Calculated properties

DFT (r2SCAN) gives orthorhombic Y2NiIrGa4 [Amm2, no. 38] an intraband plasma frequency of 3.92 eV, a square root of the mean-square Fermi velocity of 4.82 ×10⁵ m/s, a figure of merit ρ0λ of 16.3 ×10⁻¹⁶ Ω m², a lowest free-carrier plasma energy of 2.93 eV, a highest plasma frequency ωp in any direction of 4.95 eV and a resistivity × MFP along the best axis of 10.4 ×10⁻¹⁶ Ω m².
DFT (r2SCAN) gives rhombohedral Rb2La2IrO7 [R-3c, no. 167] a hull distance of 0.0 meV atom⁻¹, a cohesion energy of 5.34 eV/atom, a theoretical density of 6.58 g/cm^3 and a heat of formation with spin-orbit effects included of -2.317 eV/atom.
DFT (r2SCAN) predicts that Y2AgHg [Fm-3m] has a CIE 1976 lightness of 71, a redness (a*) of 0.00, a b* of 6 and a CIE 1976 a,b chroma of 6.
r²SCAN + spin-orbit coupling gives conduction-band electrons in rhombohedral Sn3S4 [R-3m, no. 166] (remark: The undoped crystal's own electrons and holes change the coefficient by 10 μV/K or more up to 10²¹ per cm³ at 300 K, up to 10²¹ at 600 K and up to 10²¹ at 900 K, and the second set's often at heavier doping and lower temperature too. Those values, of which some even have their sign reversed, hang on the overlap, and on giving electrons and holes the same relaxation time. r2SCAN can close a real gap. HSE06 gives these bands no gap) a maximum PF/τ at 300 K of 0.71 ×10¹⁰ W/(m K² s) and a maximum PF/τ at 600 K of 0.33 ×10¹⁰ W/(m K² s).
PET-OMat-S (machine-learned potential) gives cubic VCoGe [P-43m, no. 215] an E_f of -0.14 eV/atom.
DFT (r2SCAN) predicts that orthorhombic ScMg2In [Amm2, no. 38] has an optical dielectric constant (real part, 633 nm) of -6.9 and an imaginary dielectric function ε2(633 nm) of 21.
r²SCAN with HSE06 band edges gives C on O's site in Li2ScIO6 [R3] (site 9b at 0.01 0.38 0.45) (remark: further charges may be stable) an E_ZPL (hole capture, initial charge +1) of 2.93 eV, a Franck–Condon relaxation energy on hole trapping by the +1 charge state of 1.71 eV, an average phonon energy for hole capture in charge state +1 of 56 meV and a lower-bound estimate of the Huang–Rhys parameter S for hole trapping in charge state +1 of 30.8.
DFT (r2SCAN) predicts that tetragonal Y5Ni2Al [I4/mcm, no. 140] has an aluminum site moment of 0.04 μ_B.
r²SCAN+rVV10 predicts that rhombohedral K5Ba2Te3 [R3m, no. 160] has a lowest of the three principal plasma energies of 0.10 eV, a median-to-maximum ratio of the plasma frequencies along the three principal axes of 1, a flat-surface absorptance averaged over the solar spectrum of 69 %, a visible light transmittance of a film 10 nm thick of 91 %, a plasmonic quality factor −ε1/ε2 at 633 nm of 0.00 and a reflectivity R(λ = 633 nm) of 4 %.
DFT (r2SCAN) gives rhombohedral Y2CBi [R-3m, no. 166] an optical dielectric constant (real part, 633 nm) of 0.57 and an imaginary dielectric function ε2(633 nm) of 13.
In experiments on Cr2GeC (P63/mmc), a = 2.954, c = 12.08 Å (MAX phase). RPBE gives Cr2GeC MAX phase a length of lattice vector a of 2.971 Å and a c of 12.109 Å.
As measured, unstrained KTaO3 (Pm-3m) has a static permittivity of 238 (single crystal, 297 K, at 3 GHz). DFT-PBEsol predicts that cubic KTaO3 (strained +1.2% in shear between [001] and [110]) (remark: doubtful: two programs disagree under PBEsol) has a static k value of 561.0.